Calculated properties

Formula; Space group; Theory; Surface energy by the RPA [J/m²]
PaC; Fm-3m; RPA on RPBE's orbitals, for r2SCAN's lowest face; 2.06